crystal	space group	method	remark	result
ordered HfSi₁.₅Ge₀.₅C₂	R3m, No. 160	rev-vdW-DF2	-	cell volume V (hexagonal axes, 30 atoms) 410.1 Å³
V₃Mo₅	Cmmm, No. 65	MACE-MPA-0 (machine-learned potential)	-	cell volume V 238.0 Å³; number of formula units Z 2
ZnCuBa₂	P6₃/mmc, No. 194	PBEsol	-	conventional cell volume 283.1 Å³; number of atoms in the cell 8; volume per atom 35.39 Å³
Ti6In2CO	Fm-3m	r2SCAN	-	cell volume (40 atoms) 601.2 Å³
Ni₃Mg₂O₈	R3̄m, No. 166	r2SCAN+U	-	unit cell volume (hexagonal axes, 39 atoms) 403.6 Å³
Ag3AsSe4	Pmn21	r2SCAN+rVV10	-	unit cell volume 393.4 Å³; number of atoms in the cell 16; volume per atom 24.59 Å³
Zr11N12	P-3m1	r2SCAN	-	cell volume (23 atoms) 286.1 Å³
Hg2Ge2SeS	Fmm2	PET-OMat-S (machine-learned potential)	doubtful: it relaxed to a cell whose proportions differ from the given one's by over 8%	unit cell volume 2712 Å³; number of formula units Z 16; volume per atom 28.25 Å³
Gd₄Si₃S₁₂	R3c, No. 161	r2SCAN	-	cell volume V (hexagonal axes) 2442 Å³; number of formula units Z 6
Sc2Ga3AlN6	Cm	AM05	-	unit cell volume 294.4 Å³; number of atoms in the cell 24
NbHfB₃	Cmcm, No. 63	r2SCAN	-	conventional cell volume 210.0 Å³; number of atoms in the cell 20
Ga₂AlLa₃Ba₃Si₃	C2, No. 5	r2SCAN+SOC	-	cell volume (Z = 2) 732.1 Å³; volume per atom 30.50 Å³
BiTeI	P3m1, No. 156	r2SCAN+D4	-	unit cell volume (Z = 1) 117.1 Å³; volume per atom 39.05 Å³
In4GaP4As	I-4m2	mBEEF	-	unit cell volume 503.0 Å³; number of formula units Z 2
K₂SeI₆	I4/m, No. 87	r2SCAN+rVV10	-	unit cell volume (Z = 2) 694.8 Å³
Y3RuNi2	P4/mmm	HSE06	-	volume of the conventional unit cell 115.6 Å³; number of formula units Z 1
AuPdZrYBa	I4/mmm, No. 139	r2SCAN	-	unit cell volume (Z = 32) 4746 Å³; volume per atom 29.66 Å³
Nb₅Ta₂	I4/mmm, No. 139	HSE06	-	volume of the conventional unit cell (14 atoms) 250.6 Å³; volume per atom 17.90 Å³
PtTa₇	I4/mmm, No. 139	BLYP	-	unit cell volume (16 atoms) 293.1 Å³
Ni₂Sc₆Si	Immm, No. 71	r2SCAN	-	unit cell volume 695.5 Å³; number of atoms in the cell 36; volume per atom 19.32 Å³
RuSrSi₃	I4mm, No. 107	LAK	-	cell volume V (10 atoms) 183.1 Å³
Ir₂LaAs₂	P4/nmm, No. 129	r2SCAN	-	unit cell volume (10 atoms) 186.8 Å³; volume per atom 18.68 Å³
Be₂Li₃NaTe₂S₂	Cm, No. 8	r2SCAN+rVV10	-	unit cell volume 384.6 Å³; number of formula units Z 2
Au₂SnF₈	P1̄, No. 2	SevenNet-l3i5+D3(BJ) (machine-learned potential)	-	volume of the unit cell (Z = 1) 174.3 Å³
Bi₂AgCuO₄	P1, No. 1	PBEsol	-	unit-cell volume 144.0 Å³; number of atoms in the cell 8
Ni2NbSn	Fm-3m	PBE	-	unit cell volume (16 atoms) 238.4 Å³; volume per atom 14.90 Å³
VSe₂	Fmm2, No. 42	r2SCAN+rVV10	-	unit cell volume (12 atoms) 249.6 Å³
SnSi₃O₈	C2/m, No. 12	LDA	-	volume of the unit cell 208.1 Å³; number of formula units Z 2
L12 Pt₃Y	Pm3̄m, No. 221	SevenNet-0 (machine-learned potential)	-	unit-cell volume 70.42 Å³; number of formula units Z 1
KPtH3	P63/mmc	HISS	-	unit cell volume 151.2 Å³; number of atoms in the cell 10
RhY₃O	Cmcm, No. 63	r2SCAN	-	unit cell volume 406.4 Å³; number of formula units Z 4
InPdRuMg	F4̄3m, No. 216	r2SCAN+D3(BJ)	-	cell volume V (Z = 4) 251.0 Å³